First-principles data

crystal & space group & method & partial DOS of Ag 4d states at EF per eV and Ag atom & partial DOS of Au 5d states at EF per eV and Au atom & partial DOS of Sn 5s states at EF per eV and Sn atom & partial DOS of Sn 5p states at EF per eV and Sn atom \\
\hline
Sn₃AuAg & C2/c & r2SCAN & 0.055 & 0.066 & 0.069 & 0.38 \\